Simulation summary

Crystal  Space group  System  Method  Result
BaNdReN4  P21/m  -  DFT-r2SCAN  Re–N nearest-neighbor distance 1.79 Å; Nd–N nearest-neighbor distance 2.44 Å; Ba–N nearest-neighbor distance 2.77 Å
Sr2RuGa3  P63/mmc  -  DFT-r2SCAN  plasma frequency 3.02 eV; r.m.s. Fermi speed 3.66 ×10⁵ m/s; ρ·λ 21.3 ×10⁻¹⁶ Ω m²; lowest plasma frequency ωp 2.84 eV; ωp,max 3.11 eV; ρ × λ (best axis) 21.2 ×10⁻¹⁶ Ω m²
Na3AlBr6  Cmc21  -  r2SCAN+rVV10  c-axis hole effective mass 2.4 mₑ; effective hole mass parallel to b 43 mₑ
La3MoO7  Cmcm  -  r2SCAN+U shifted to the HSE06 gap  calculated absorption threshold measured from the band-gap energy 0.43 eV; energy at which direct absorption first reaches 10 per micrometre 3.47 eV; absorption coefficient at 589 nm from direct transitions 0.73 per μm; ideal PCE at 0.5 μm absorber thickness (direct transitions only) 9.4 %
(100) AuAlSe2 surface  P42/m  top layer half a plane of Au, then Se  r2SCAN+rVV10  scalar surface stress ½ Tr f (positive if tensile) 0.2 N/m
(110) Cr3CN surface  Cmcm  5.3 Å film  DFT-PBEsol  vacuum work function 4.27 eV
(112) Y2FeRu surface  I4/mmm  -  DFT-r2SCAN  vacuum work function 3.07 eV
(10-11) Ba2LaSbO6 surface  R-3  top layer half a plane of La, then O  DFT-r2SCAN  surface relaxation Δz of the outer La atoms (relative to the slab center, outward positive) -0.19 Å
Cu2FeOCl2  Cmc21  -  r2SCAN+U  volume per atom 16.9 Å³/atom
hexagonal beta-copper(I) thiocyanate  -  O-on-N substitution  r2SCAN with HSE06 band edges  number of singly occupied orbitals in the +1 charge state 0.00; number of singly occupied orbitals in the 0 charge state 1; number of singly occupied orbitals in the -1 charge state 0.00
olivine lithium manganese arsenate  -  -  r2SCAN+U  ρ 4.10 g/cm3; E_compound − E_competing phases -5 meV/atom
FrPN2  C2/c  -  DFT-r2SCAN  P–N nearest-neighbor distance 1.66 Å; Fr–N nearest-neighbor distance 3.36 Å